[MACE-MPA-0 (machine-learned potential)] BeCs4Sb2 in R-3m, rhombohedral: unit cell volume (hexagonal axes) = 1039 Å³, number of formula units Z = 3, volume per atom = 49.45 Å³
[HSE12] FeSeO4 in Pmn21 (remark: not the ground state): unit cell volume = 147.1 Å³, number of formula units Z = 2, volume per atom = 12.26 Å³
[LDA] HgPNI2 in Amm2, orthorhombic: unit cell volume (Z = 2) = 287.8 Å³
[HSEsol] Os2Mg2P in P4/mbm, tetragonal: unit cell volume = 156.8 Å³, number of atoms in the cell = 10, volume per atom = 15.68 Å³
[r²SCAN] Pt5Rh4 in I4/mmm, tetragonal: unit cell volume (Z = 2) = 262.6 Å³
[r²SCAN] RbTlO(CO3) in Pm: unit cell volume = 106.6 Å³, number of atoms in the cell = 7
[r²SCAN+U] FeAuF5 in P-1: unit cell volume (Z = 1) = 99.75 Å³
[MACE-MPA-0 (machine-learned potential)] Ba3SrO4 in Cmmm: unit cell volume = 332.3 Å³, number of atoms in the cell = 16
[GGA-PBE] Mn2AlB2 MAB phase in Cmmm: unit cell volume = 90.65 Å³, number of formula units Z = 2, volume per atom = 9.065 Å³
[r²SCAN+rVV10] LiLa2Os in Fm-3m: unit cell volume (16 atoms) = 376.8 Å³
[GGA-PBEsol] NiCaF6 in R-3, rhombohedral: unit cell volume (hexagonal axes) = 312.5 Å³, number of formula units Z = 3
[r²SCAN+U+rVV10] TiCrF8 in P2_1, monoclinic: unit cell volume (20 atoms) = 238.6 Å³, volume per atom = 11.93 Å³
[PET-OMat-S (machine-learned potential)] MgCdSc8Zr2 in I4/mmm: unit cell volume = 568.2 Å³, number of formula units Z = 2
[r²SCAN+rVV10] Laves phase CsBi2 in Fd-3m: unit cell volume (Z = 8) = 909.4 Å³, volume per atom = 37.89 Å³
[r²SCAN] Y6TeSe3S2 in C2/m, monoclinic: unit cell volume = 574.6 Å³, number of formula units Z = 2, volume per atom = 23.94 Å³
[r²SCAN] ScBaO3 in Pm-3m, cubic: unit cell volume = 72.90 Å³, number of formula units Z = 1
[GGA-PBEsol] Cs2AgAuTiS4 in C222: unit cell volume = 475.7 Å³, number of formula units Z = 2
[PET-MAD-S 1.6 (machine-learned potential)] HfBaSe3 in Cmcm, orthorhombic: unit cell volume = 589.1 Å³, number of atoms in the cell = 20, volume per atom = 29.45 Å³
[r²SCAN+rVV10] BiSn4TeSe2 in P2/m: unit cell volume (Z = 1) = 230.0 Å³, volume per atom = 28.75 Å³
[rev-vdW-DF2] Sn2ZrS3Se3 in P3m1, trigonal: unit cell volume (Z = 1) = 217.6 Å³
[WC] BiCsCl6 in R-3m, rhombohedral: unit cell volume (hexagonal axes) = 805.3 Å³, number of formula units Z = 3
[r²SCAN+rVV10] Pa2LiNa3Se6 in C2/m, monoclinic: unit cell volume = 612.5 Å³, number of formula units Z = 2, volume per atom = 25.52 Å³
[TM] Al3Ga2As5 in Imm2: unit cell volume = 451.8 Å³, number of formula units Z = 2, volume per atom = 22.59 Å³
[GGA-PBEsol] Al3Bi4N7 in R3m, rhombohedral: unit cell volume (hexagonal axes, 42 atoms) = 539.5 Å³, volume per atom = 12.85 Å³